First-principles data

CsGaMo2O8 in No. 164 | r2SCAN + SOC | VB spin splitting 0.00 meV | k-linear spin-splitting coefficient of the valence band 0.00 eV Å | SOC-induced conduction-band spin splitting 0.00 meV | spin-splitting strength α in the conduction band 0.00 eV Å
AsPS4Te2 in No. 1 | DFT (LDA) (remark: doubtful) | electron effective mass 0.31 m_e